First-principles data

In2(CN2)3 (R-3c) was studied in r2SCAN, where its E above hull equals 0.0 meV atom⁻¹, its cohesive energy equals 5.17 eV atom⁻¹ and its crystal density equals 3.75 g/cm³.
Within r2SCAN+rVV10 with HSE06 band edges, 1L-CH/1L-PtSeTe (remark: this method failed a lab check: barrier for holes) is found to have a VBO (bottom layer relative to the top layer) of 0.610 eV.
the Ti-Co-In compound TiCo4In (F-43m) was studied in r2SCAN + spin-orbit coupling, where its orbital moment per Ti atom (M ∥ a) equals -0.021 μB and its orbital moment per Co atom (M ∥ a) equals 0.080 μB.
Within r2SCAN, the Mg-Pd-Sn compound MgPd4Sn (C2/m) is found to have an unscreened Drude plasma energy of 6.23 eV, a smallest principal value of unscreened ħω_p of 5.35 eV, a −ε1/ε2 at 633 nm of 0.65, a solar absorptance at zero transmittance of 32 %, a luminous transmittance of a 10 nm thick film of 38 % and a spectral width of the hyperbolic regime of 0.00 eV.
A neutral Ru vacancy in Y3Ru2Al9 (Immm) (28-atom cell, from the pure elements) was studied in r2SCAN+rVV10 (remark: doubtful: it includes the strain energy of another functional's geometry), where its formation energy equals 2.49 eV.
Within r2SCAN+rVV10 with HSE06 band edges, a sulfur antisite on the molybdenum site in WMoS4 (tungsten molybdenum sulfide) (Amm2) (growth conditions giving the lowest defect formation energy) is found to have a formation energy with the Fermi level at midgap of 3.45 eV.
Within r2SCAN, AuSbS2 (P3121) is found to have a crystal density of 6.59 g/cm³, a ΔE vs. competing phases of 71 meV atom⁻¹ and a cohesive energy of 3.13 eV atom⁻¹.
Within r2SCAN, WCs2Se2S2 (Pnma) is found to have a calculated VBM–CBM gap of 2.02 eV.